DFT results

## CaW<sub>2</sub>O<sub>6</sub> in C2/m, at T = 300 K
r²SCAN+U results
median heat-carrier MFP: 25 nm
median heat-carrier speed: 2.4 km/s
median lifetime of heat-carrying phonons: 10 ps

## TiTaO<sub>4</sub> in I4<sub>1</sub>md, at T = 600 K
r²SCAN+U results
median heat-carrier MFP: 21 nm
median heat-carrier speed: 3.0 km/s
median lifetime of heat-carrying phonons: 5.7 ps

## AgInSnTe<sub>4</sub> in I-4, at T = 300 K
r²SCAN+rVV10 results
median heat-carrier MFP: 47 nm
median heat-carrier speed: 1.3 km/s
median lifetime of heat-carrying phonons: 32 ps

## Cu<sub>2</sub>PdO<sub>4</sub> in P-1, at T = 600 K
DFT (r2SCAN) results
median heat-carrier MFP: 21 nm
median heat-carrier speed: 3.0 km/s
median lifetime of heat-carrying phonons: 5.9 ps